According to G0W0 from r2SCAN, GaSn2TaO6 [R3] (gap: G0W0) has a calculated least direct gap by G0W0, before the exciton of 3.92 eV.